NiAs-type IrSn by r²SCAN → Ir 5d partial density of states at the Fermi level per eV per Ir atom 0.40, Sn 5s partial density of states at the Fermi level per eV per Sn atom 0.052, Sn 5p partial density of states at the Fermi level per eV per Sn atom 0.23
Hf2O12P2Se in Pc by r2SCAN+rVV10 → shear elastic modulus 38 GPa, Young modulus 89 GPa
HfMoRhTi in P4mm by r²SCAN → ΔEf -0.52 eV per atom
Co2GaTi2 in Immm by r²SCAN → shortest Co–Co bond length 2.30 angstrom, Ti–Co nearest-neighbor distance 2.40 angstrom, Co–Ga nearest-neighbor distance 2.42 angstrom
GaS in P-6m2 by r2SCAN+rVV10 and r2SCAN → elastic stiffness constant C11 124 GPa, elastic stiffness constant C12 33.6 GPa, elastic stiffness constant C13 10.6 GPa, elastic stiffness constant C33 34.4 GPa, elastic stiffness constant C44 10.2 GPa
YCuSTe in P21/c, (010) surface, 7.4 Å film by r²SCAN → surface ionisation energy 5.13 eV
AlLaTe2 in Pm by r2SCAN+rVV10 → electron effective mass at 6° from the a axis 0.28 m_0, electron effective mass along [010] 0.53 m_0, effective mass of electrons at an angle of 6° to the normal of the ab plane 0.93 m_0
CoPt7 in I4/mmm, -0.8% biaxial strain in the (001) plane by PBEsol+DMFT → maximum long-time d-shell magnetic moment in the paramagnetic phase 1.785 μB, largest instantaneous d-electron local moment 2.008 μB
SSeZn2(100) surface in P-4m2, outermost layer ZnS, subsurface ZnSe, from the bulk band edges by r²SCAN → surface ionisation energy 5.99 eV
N4PdPtY4 in Cmmm by PET-OMat-S (machine-learned potential) → B0 145 GPa
Cu2O5Sc2Se2Sr3 in I4/mmm by r²SCAN → lattice parameter a 4.111 angstrom, unit cell dimension c 26.68 angstrom, density 5.288 g/cc, mean NN distance 2.306 angstrom
Ba3FeNb2O9 in C2/m by r2SCAN+U → average electron effective mass 1.00 m_0
N2Si in Pa-3 by GLLB-SC → calculated smallest valence-to-conduction band gap at the same k-point 8.035 eV